Simulation summary

## EuBO3 (space group P21/c)
DFT (r2SCAN) results
unit cell volume: 241.6 Å³
number of formula units Z: 4